| Crystal | Symmetry | Case | Method | Remark | Result | expt. |
|---|---|---|---|---|---|---|
| RbCaPbF$_{7}$ | Cmcm | - | r2SCAN | - | average volume per atom 16.8 A^3/atom | - |
| Th$_{5}$Np$_{3}$S$_{8}$ | R$\bar{3}$m | - | r2SCAN | - | bulk modulus B 109 GPa | - |
| MnP-type platinum monogermanide | Pnma | -1.5% biaxial strain in the (001) plane | PBEsol | - | calculated band-gap energy 0.00 eV | unstrained PtGe (B31, Pnma): band gap = 0 eV (a metal, no gap) |
| monolayer PtSe$_{2}$ stacked on monolayer HfS$_{2}$ | - | - | r2SCAN+rVV10 with HSE06 band edges | this method failed a lab check: barrier for holes | valence band lineup (bottom layer measured from the top layer) -0.984 eV | - |
| AgAu$_{2}$AsS$_{4}$ | I$\bar{4}$2m | - | HISS+SOC | - | calculated minimum direct band gap 0.600 eV | - |
| Zr(10$\bar{1}$0)/MnTe(10$\bar{1}$2) | - | - | r2SCAN+rVV10 | this method failed a lab check: work of separation | interface separation energy 2.28 J/m2 | - |
| zinc metasilicate ilmenite | - | -0.75% uniaxial strain along [1-100] | r2SCAN | - | wavenumber of the lowest-lying optical phonon at the Brillouin zone centre (negative if imaginary) 148.1 cm⁻¹ | - |
| MnGa2S4 | I-4 | at 300 K | r2SCAN | - | lattice thermal conductivity along the a axis 10 W/(m·K); phonon thermal conductivity along b 10 W/(m·K); κ$_{ph}$ ∥ c 15 W/(m·K) | - |